revTPSS gives PtNi3 [Cmmm] a magnetic moment per formula unit of 2.26 μB.

GGA-PBEsol predicts that trigonal FeCo₃ [P3̄m1] (remark: another spin order may be lower) has a magnetic moment per formula unit of 4.25 μB.

r2SCAN+U+rVV10 gives Co3TeO8 [P2/c] a magnetic moment per formula unit of 0.00 μB.

r²SCAN gives monoclinic BSO₄F [Cc] a magnetic moment per formula unit of 0.00 μB.

r2SCAN+rVV10 gives tetragonal AgNi₇ [P4/mmm] (remark: another spin order may be lower) a magnetic moment per formula unit of 4.90 μB.

DFT-LDA gives trigonal VMo₂TaS₈ [P3m1] (remark: another spin order may be lower) a magnetic moment per formula unit of 0.51 μB.

r²SCAN predicts that LiSrIBr2 [P63/mmc] has a magnetic moment per formula unit of 0.00 μB.

r2SCAN+U gives orthorhombic Y₂FeSbO₇ [Imma] a magnetic moment per formula unit of 0.00 μB.

r²SCAN predicts that orthorhombic AlAs [Pbam] has a magnetic moment per formula unit of 0.00 μB.

r2SCAN+rVV10 predicts that alpha-PbO₂ [Pbcn] has a magnetic moment per formula unit of 0.00 μB.

GGA-PBE gives rhombohedral AgFeOS [R3m] (remark: another spin order may be lower) a magnetic moment per formula unit of 2.48 μB.

HSE06+D3 predicts that GaI3 [P63/mmc] has a magnetic moment per formula unit of 0.00 μB.